Calculated properties

Compound & Space group & Method & Result \\
\hline
Co3PdNi8 & C2/m & PET-OMat-S (machine-learned potential) & unit-cell volume 269.2 Å³; number of formula units Z 2; volume per atom 11.22 Å³ \\
C6H8N6 & C2/c & r²SCAN+rVV10 & cell volume V (80 atoms) 688.8 Å³ \\
Ti$_4$Ru$_3$Al & Pmmm, No. 47 & r²SCAN & cell volume 117.8 Å³; number of atoms in the cell 8; volume per atom 14.73 Å³ \\
zinc-blende MgTe & - & r²SCAN & unit cell volume (Z = 4) 270.3 Å³ \\
Sn$_{20}$Te$_9$S$_{30}$Cl$_{20}$ & P1, No. 1 & r²SCAN+rVV10 & volume of the conventional unit cell 2237 Å³; number of formula units Z 1; volume per atom 28.32 Å³ \\
SiGe3 & P3m1 & SevenNet-l3i5 (machine-learned potential) & unit-cell volume 91.47 Å³; number of atoms in the cell 4 \\
TiNiPt2AlGa & Amm2 & r²SCAN & unit cell volume 170.1 Å³; number of atoms in the cell 12 \\
Th$_3$Si$_2$ & P4/mbm, No. 127 & optB86b-vdW & unit cell volume (Z = 2) 252.9 Å³ \\
tetragonal WSi$_2$ & - & r²SCAN & unit cell volume (6 atoms) 80.49 Å³ \\
chalcopyrite CdSiAs$_2$ & - & HSE06+D3 & unit-cell volume (Z = 4) 367.8 Å³ \\
ZnSnSb2 & I-42d & r²SCAN+rVV10 & unit-cell volume (Z = 4) 496.8 Å³; volume per atom 31.05 Å³ \\
Zr$_4$CN & C2/m, No. 12 & r²SCAN & conventional cell volume 202.3 Å³; number of atoms in the cell 12 \\
CsKPdCl$_4$ & Imma, No. 74 & PET-OMAD-S (machine-learned potential) & unit cell volume (Z = 4) 906.7 Å³; volume per atom 32.38 Å³ \\
Hg4SSeTe2 & P3m1 & PET-OMAD-S (machine-learned potential) & volume of the unit cell 246.1 Å³; number of formula units Z 1 \\
Y2ZnIn & Amm2 & PET-MAD-S 1.6 (machine-learned potential) & volume of the unit cell (Z = 2) 206.6 Å³ \\
VW$_5$Cr$_4$ & P4/mmm, No. 123 & r²SCAN & cell volume V (Z = 1) 138.1 Å³ \\
HfSnSe$_4$ & P2$_1$/m, No. 11 & r²SCAN+D3(BJ) & unit-cell volume 310.9 Å³; number of atoms in the cell 12 \\
SrPbTi2O6 & I-42m & DFT-LDA & unit cell volume (Z = 2) 232.3 Å³ \\
LiAgCu$_2$O$_4$ & C2/m, No. 12 & r²SCAN+U & unit cell volume 169.1 Å³; number of formula units Z 2 \\
Cs$_2$LiGaHF$_5$ & Cm, No. 8 & DFT-LDA & conventional cell volume 309.5 Å³; number of atoms in the cell 20 \\
chalcopyrite ZnGeAs$_2$ & I$\bar{4}$2d, No. 122 & SevenNet-l3i5 (machine-learned potential) & unit-cell volume (Z = 4) 377.1 Å³ \\
K$_2$MgCoH$_6$ & P$\bar{3}$m1, No. 164 & r²SCAN+rVV10 & cell volume (10 atoms) 135.9 Å³ \\
WPt$_6$Cu$_5$ & Cmmm, No. 65 & GGA-PBEsol & cell volume (Z = 2) 326.8 Å³ \\
FeO(OH)·H2O & Cmc21 & r²SCAN+U+rVV10 & cell volume V 227.6 Å³; number of formula units Z 4; volume per atom 8.130 Å³ \\